First-principles data

Mn₂PdTe₄ [Fd3̄m] was studied in r²SCAN+rVV10, where its distance to the convex hull equals 78 meV per atom, its E_coh equals 3.45 eV per atom, its total density of states (TDOS) at EF equals 0.40 per eV per atom, its unenhanced Sommerfeld coefficient γ equals 6.65 mJ/(mol K²), its mass density equals 6.72 g/cm3 and its formation energy with SOC equals -0.392 eV per atom.
TiTaSi [I4/mmm] was studied in PBEsol+DMFT, where its electronic specific heat coefficient equals 4.095 mJ/(mol K²).
Within r2SCAN, Ti₄InC₂Sb [P6̄m2] is found to have a distance to the convex hull of 33 meV per atom, an E_coh of 5.64 eV per atom, a total density of states (TDOS) at EF of 0.36 per eV per atom, an unenhanced Sommerfeld coefficient γ of 6.88 mJ/(mol K²), a mass density of 6.26 g/cm3 and a formation energy with SOC of -0.775 eV per atom.
YZrAg6 [Pmm2] was studied in r2SCAN, where its distance to the convex hull equals 29 meV per atom, its E_coh equals 3.52 eV per atom, its total density of states (TDOS) at EF equals 0.53 per eV per atom, its unenhanced Sommerfeld coefficient γ equals 10.00 mJ/(mol K²) and its mass density equals 8.96 g/cm3.